Computed values

Calculations on ordered Mg0.5Zn0.5Se (R-3m) with PW91 yield an elastic constant C11 of 104.7 GPa, an elastic constant C12 of 55.91 GPa, an elastic constant C13 of 37.10 GPa, an elastic constant C33 of 123.5 GPa and an elastic constant C44 of 13.40 GPa.